First-principles data

With r2SCAN, we obtain for TaV2Sn [Ama2] a net spin moment (with spin-orbit coupling) of 0.92 μB per formula unit.